First-principles data

Al8GeIr2 in C2/m | SCAN+rVV10 | D(E) averaged from about 0.4 eV below to about 0.4 eV above E_F 0.246 states/eV per atom